DFT results

tetragonal Zr2FePtSb2 (#122) (T = 300 K) was studied in r2SCAN meta-GGA, where its percentage ratio of third-order to harmonic forces under classical thermal sampling equals 12, its percentage contribution of four-phonon processes to the scattering of heat-carrying phonons equals 3 and its percentage contribution of tunneling to thermal conductivity equals 2.
orthorhombic CuMnZrS4 (#74) (T = 300 K) was studied in r2SCAN meta-GGA, where its percentage ratio of third-order to harmonic forces under classical thermal sampling equals 22, its percentage contribution of four-phonon processes to the scattering of heat-carrying phonons equals 9 and its percentage contribution of tunneling to thermal conductivity equals 10.
Within r2SCAN meta-GGA, Ba2SrO3 (Immm) (at 300 K) is found to have a percentage ratio of third-order to harmonic forces under classical thermal sampling of 18, a percentage contribution of four-phonon processes to the scattering of heat-carrying phonons of 15 and a percentage contribution of tunneling to thermal conductivity of 11.
Within r²SCAN+rVV10, monoclinic MgCdTe2 (#8) (T = 300 K) is found to have a percentage ratio of third-order to harmonic forces under classical thermal sampling of 23, a percentage contribution of four-phonon processes to the scattering of heat-carrying phonons of 22 and a percentage contribution of tunneling to thermal conductivity of 1.
cubic CePdBi (#216) (T = 600 K) was studied in r²SCAN+rVV10, where its percentage ratio of third-order to harmonic forces under classical thermal sampling equals 25, its percentage contribution of four-phonon processes to the scattering of heat-carrying phonons equals 18 and its percentage contribution of tunneling to thermal conductivity equals 3.
Within r2SCAN meta-GGA, trigonal Pd2ZrO6 (#162) (T = 300 K) is found to have a percentage ratio of third-order to harmonic forces under classical thermal sampling of 13, a percentage contribution of four-phonon processes to the scattering of heat-carrying phonons of 3 and a percentage contribution of tunneling to thermal conductivity of 1.
monoclinic CsTi2Cl7 (#13) (T = 600 K) was studied in r²SCAN+U+rVV10, where its percentage ratio of third-order to harmonic forces under classical thermal sampling equals 29, its percentage contribution of four-phonon processes to the scattering of heat-carrying phonons equals 23 and its percentage contribution of tunneling to thermal conductivity equals 38.
rhombohedral Mg3RuO6 (#148) (T = 300 K) was studied in r2SCAN meta-GGA, where its percentage ratio of third-order to harmonic forces under classical thermal sampling equals 17, its percentage contribution of four-phonon processes to the scattering of heat-carrying phonons equals 7 and its percentage contribution of tunneling to thermal conductivity equals 22.
rhombohedral TlHoS2 (#166) (T = 300 K) was studied in r²SCAN+rVV10, where its percentage ratio of third-order to harmonic forces under classical thermal sampling equals 20, its percentage contribution of four-phonon processes to the scattering of heat-carrying phonons equals 21 and its percentage contribution of tunneling to thermal conductivity equals 5.
Within r²SCAN+rVV10, orthorhombic Y2Se2S (#71) (T = 300 K) is found to have a percentage ratio of third-order to harmonic forces under classical thermal sampling of 18, a percentage contribution of four-phonon processes to the scattering of heat-carrying phonons of 7 and a percentage contribution of tunneling to thermal conductivity of 2.
Within r2SCAN meta-GGA, orthorhombic GaF3 (#63) (T = 600 K) is found to have a percentage ratio of third-order to harmonic forces under classical thermal sampling of 25, a percentage contribution of four-phonon processes to the scattering of heat-carrying phonons of 15 and a percentage contribution of tunneling to thermal conductivity of 25.
Within r2SCAN meta-GGA, trigonal BiMgRuO6 (#163) (T = 600 K) is found to have a percentage ratio of third-order to harmonic forces under classical thermal sampling of 20, a percentage contribution of four-phonon processes to the scattering of heat-carrying phonons of 11 and a percentage contribution of tunneling to thermal conductivity of 18.
Within r2SCAN meta-GGA, monoclinic La2GaN3 (#15) (T = 300 K) is found to have a percentage ratio of third-order to harmonic forces under classical thermal sampling of 15, a percentage contribution of four-phonon processes to the scattering of heat-carrying phonons of 10 and a percentage contribution of tunneling to thermal conductivity of 16.
Within r2SCAN meta-GGA, purple plague (AuAl2) (#225) (T = 600 K) is found to have a percentage ratio of third-order to harmonic forces under classical thermal sampling of 28, a percentage contribution of four-phonon processes to the scattering of heat-carrying phonons of 26 and a percentage contribution of tunneling to thermal conductivity of 2.
Within r2SCAN meta-GGA, cubic La2Zr2O7 (#227) (T = 300 K) is found to have a percentage ratio of third-order to harmonic forces under classical thermal sampling of 14, a percentage contribution of four-phonon processes to the scattering of heat-carrying phonons of 18 and a percentage contribution of tunneling to thermal conductivity of 24.
monoclinic Bi2WO4(TeO3)2 (#15) (T = 300 K) was studied in r²SCAN+rVV10, where its percentage ratio of third-order to harmonic forces under classical thermal sampling equals 15, its percentage contribution of four-phonon processes to the scattering of heat-carrying phonons equals 9 and its percentage contribution of tunneling to thermal conductivity equals 20.
Within r2SCAN meta-GGA, orthorhombic Y2NCl3 (#60) (T = 300 K) is found to have a percentage ratio of third-order to harmonic forces under classical thermal sampling of 15, a percentage contribution of four-phonon processes to the scattering of heat-carrying phonons of 11 and a percentage contribution of tunneling to thermal conductivity of 20.
FeCo (Fd-3m) (at 300 K) was studied in r2SCAN meta-GGA, where its percentage ratio of third-order to harmonic forces under classical thermal sampling equals 12, its percentage contribution of four-phonon processes to the scattering of heat-carrying phonons equals 21 and its percentage contribution of tunneling to thermal conductivity equals 1.
Within r2SCAN meta-GGA, tetragonal Zn2SeS (#115) (T = 600 K) is found to have a percentage ratio of third-order to harmonic forces under classical thermal sampling of 29, a percentage contribution of four-phonon processes to the scattering of heat-carrying phonons of 24 and a percentage contribution of tunneling to thermal conductivity of 1.
rhombohedral CdZnSeS (#160) (T = 300 K) was studied in r2SCAN meta-GGA, where its percentage ratio of third-order to harmonic forces under classical thermal sampling equals 22, its percentage contribution of four-phonon processes to the scattering of heat-carrying phonons equals 21 and its percentage contribution of tunneling to thermal conductivity equals 2.
trirutile Ta2VO6 (T = 300 K) was studied in r²SCAN+U, where its percentage ratio of third-order to harmonic forces under classical thermal sampling equals 15, its percentage contribution of four-phonon processes to the scattering of heat-carrying phonons equals 13 and its percentage contribution of tunneling to thermal conductivity equals 5.
Ti2InN MAX phase (T = 300 K) was studied in r2SCAN meta-GGA, where its percentage ratio of third-order to harmonic forces under classical thermal sampling equals 14, its percentage contribution of four-phonon processes to the scattering of heat-carrying phonons equals 7 and its percentage contribution of tunneling to thermal conductivity equals 0.00.
Within r²SCAN+rVV10, cubic K3SbSe3 (#198) (T = 300 K) is found to have a percentage ratio of third-order to harmonic forces under classical thermal sampling of 27, a percentage contribution of four-phonon processes to the scattering of heat-carrying phonons of 10 and a percentage contribution of tunneling to thermal conductivity of 31.
Within r2SCAN meta-GGA, CdCr2Se4 spinel (T = 300 K) is found to have a percentage ratio of third-order to harmonic forces under classical thermal sampling of 17, a percentage contribution of four-phonon processes to the scattering of heat-carrying phonons of 6 and a percentage contribution of tunneling to thermal conductivity of 3.